crystal  space group  case  experiment  method  remark  result
Ba-Zn-Al compound BaZnAl₃  I4mm  -  -  PET-OMat-S (machine-learned potential)  -  elastic constant C44 44.52 GPa; Poisson's ratio (Hill average) 0.205; longitudinal speed of sound in a polycrystal 4.788 km/s; transverse speed of sound in a polycrystal 2.917 km/s; elastic Debye temperature 337.0 K
Cs₂AgPmI₆ (cesium silver promethium iodide)  P3̄m1  -  -  r2SCAN+rVV10  4f levels left out  energy above hull 0.0 meV/atom; density 4.98 g/cm³; formation energy with spin-orbit coupling -1.443 eV/atom
Ta9NbSeS3  P4mm  -  -  r2SCAN+rVV10  metallic, and in good metals electrons carry most of the heat  bulk over shear modulus 1.85; longitudinal sound speed 3.79 km/s; transverse sound speed 2.13 km/s; mean sound speed 2.37 km/s; Debye temperature 272 K; minimum lattice thermal conductivity 0.67 W/(m K)
Mg8AgZn2  Immm  -  -  DFT (r2SCAN)  -  permittivity at 633 nm (ε1) -30; permittivity at 633 nm (ε2) 27
InGaS₃ (indium gallium sulfide)  Cmc2₁  native Ga interstitial  -  hybrid DFT (HSE06)  -  transition level above valence band (+3/+1) 1.66 eV; transition level below conduction band (+3/+1) 1.11 eV
3c-Fe₇Se₈  -  -  Fe7Se8 (ordered NiAs type): saturation moment per atom = 0.0933 μB  DFT (r2SCAN)  -  net magnetic moment 0.27 μB/atom
MgSb₂ (magnesium antimonide)  Immm  -  -  r2SCAN+rVV10  metallic, and in good metals electrons carry most of the heat  bulk over shear modulus 2.09; longitudinal sound speed 4.04 km/s; transverse sound speed 2.18 km/s; mean sound speed 2.44 km/s; Debye temperature 245 K; minimum lattice thermal conductivity 0.53 W/(m K)
MgAl₂Se₄ (magnesium aluminum selenide)  R3̄m  -  -  r2SCAN+rVV10 with HSE06 band edges  -  p type limit above valence band 0.65 eV; n type limit below conduction band 0.44 eV
CdTe (cadmium telluride)  -  F dopant on a Te site  -  hybrid DFT (HSE06)  -  transition level above valence band (+1/-1) 1.46 eV; transition level below conduction band (+1/-1) 0.05 eV
SrFI on SnSe2  -  -  -  r2SCAN+rVV10 with HSE06 band edges  this method failed a lab check: barrier for holes  hole barrier from the lower sheet into the upper 0.709 eV
Na₂BiSnCl₈ (sodium bismuth tin chloride)  P2/m  -  -  r2SCAN+rVV10  -  electron density of states mass 9.4 m_e; effective density of conduction states at 300 K 7.2e+20 per cm³; distance to the next conduction band of its spin 1.39 eV; hole mass 7.4 m_e; hole density of states mass 7.9 m_e; effective density of valence states at 300 K 5.5e+20 per cm³
CsGe₈H  P2/m  -  -  DFT (r2SCAN)  -  shear modulus 30 GPa; Young's modulus 73 GPa
fcc Ag (110)/tetragonal SrS₂ (100), fit 3  -  -  -  r2SCAN+rVV10  this method failed a lab check: work of separation  work of separation 0.986 J/m²
ThTe₂ (thorium telluride)  Pnma  -  -  HSE06 with spin-orbit coupling  -  calculated band gap 0.21 eV
cubic RuAl (100)/tetragonal AgGaS₂ (101)  -  -  -  r2SCAN+rVV10  this method failed a lab check: work of separation  work of separation 3.23 J/m²
SrLaGa3O7  Cmm2  La on Sr's site, in the growth that favours it most  -  r2SCAN with HSE06 band edges  -  formation energy with Fermi level in mid gap -1.22 eV
YAgO2  R-3m  -  -  DFT (r2SCAN)  -  bulk over shear modulus 3.74; longitudinal sound speed 5.22 km/s; transverse sound speed 2.32 km/s; mean sound speed 2.62 km/s; Debye temperature 306 K; minimum lattice thermal conductivity 0.85 W/(m K)
NiSnO3  R-3  -  -  hybrid DFT (HSE06)  -  calculated band gap 3.42 eV
Ba2PuTaO6  Fm-3m  -  -  DFT (r2SCAN)  -  distance to the next valence band of its spin 0.01 eV
Y3MoB7  Cmcm  -  -  DFT (r2SCAN)  -  states at the Fermi level per eV per atom of its element (Y 4d) 0.24; states at the Fermi level per eV per atom of its element (Mo 4d) 0.51; states at the Fermi level per eV per atom of its element (B 2p) 0.071
NaBiCr₂O₈ (sodium bismuth chromium oxide)  I4̄m2  -  -  DFT (r2SCAN)  -  mean electron effective mass 1.50 m_e
Zn₃TeSe₂  Cc  -  -  r2SCAN and r2SCAN+rVV10  signs depend on the cell's orientation  Pockels coefficient (r51) -1.53 pm/V; Pockels coefficient (r13) -1.50 pm/V; Pockels coefficient (r31) 0.02 pm/V; Pockels coefficient (r53) 0.00 pm/V
TiSnTaS₆ (titanium tin tantalum sulfide)  R3  (0001)-plane biaxial strain: +1.6%, cell clamped out of plane  -  HSE06+D3(BJ)  -  density of states within about 0.2 eV of the Fermi level 0.154 states/eV per atom; energy relative to the unstrained cell 5.623 meV/atom; mean in-plane stress, positive in tension 2.701 GPa
rock-salt VC  -  nonmagnetic calculation  VC (Fm-3m): formation enthalpy = -0.523 eV/atom (298 K)  DFT (r2SCAN)  -  formation energy -0.53 eV/atom